First-principles data

Q: What does r²SCAN+rVV10 give for Sr4SbAs (P4/mmm)?
A: The calculated band gap with spin-orbit coupling is 0.00 eV.

Q: What does r²SCAN+rVV10 give for KBr2F (P4/mmm)?
A: The energy above hull is 25 meV/atom, the cohesive energy is 2.66 eV/atom and the density is 3.41 g/cm³.

Q: What does r2SCAN give for BaZn2AlGe (I4mm)?
A: The elastic constant (C11) is 97.9 GPa, the elastic constant (C12) is 26.2 GPa, the elastic constant (C13) is 41.3 GPa, the elastic constant (C33) is 92.3 GPa, the elastic constant (C44) is 51.1 GPa and the elastic constant (C66) is 36.6 GPa.

Q: What does r²SCAN+rVV10 shifted to the HSE06 gap give for PaPtKTe3 (Cmcm)?
A: The calculated onset above band gap is 0.23 eV, the onset of direct absorption at 10 per μm is 1.68 eV, the direct absorption at 589 nm is 28 per μm and the efficiency of an ideal solar cell 0.5 μm thick by direct absorption is 25.4 %.

Q: What does r2SCAN give for Fe2O3 (Ia-3)?
A: The Curie Weiss temperature is -1100 K.
In the lab, Fe2O3 (hematite, R-3c) shows a Curie-Weiss temperature of -2000 K.

Q: What does r²SCAN + SOC give for AlGaZnTe2Se2 (P1)?
A: The undoped conductivity over relaxation time (900 K) is 7.8e-05 ×10¹⁸ per Ω m s.

Task: estimate the r²SCAN+rVV10 result for glassy Si-H (18 at.% H, balance Si, density 2.229 g/cm³) (remark: a learned potential made the glass; this method failed its lab check; its conductivities tend to be low).
Answer: Allen-Feldman thermal conductivity (600 K) 0.701 W/(m K)

Task: estimate the r²SCAN+rVV10 result for Zn2LiCsCl6 (C2/c).
Answer: mean Bader charge (Cs) 0.87 e, mean Bader charge (Li) 0.90 e, mean Bader charge (Zn) 1.19 e and mean Bader charge (Cl) -0.69 e